crystal & symmetry & system & functional & remark & bulk CBM minus lowest unoccupied surface-state energy [eV] & azimuthally averaged tensile surface stress [N/m] \\
\hline
orthorhombic barium iron nitride (BaFeN$_{2}$) & Cmce, no. 64 & (130) face, outermost layer Ba, subsurface N, Fe, N and Ba & r²SCAN & The ionisation energy lies outside the usual range, so it may be wrong & 0.21 & 0.5 \\
monoclinic As$_{2}$O$_{3}$ (arsenious oxide) & P2$_{1}$, no. 4 & (10-5) face, outermost layer O, subsurface AsO$_{2}$ & r2SCAN+rVV10 & - & 0.58 & 0.1 \\
monoclinic K$_{3}$NpO$_{4}$(OH)$_{2}$·2H$_{2}$O (001) surface & P2$_{1}$/c, no. 14 & outermost layer O$_{2}$H, subsurface H & r²SCAN & - & 0.15 & 0.2 \\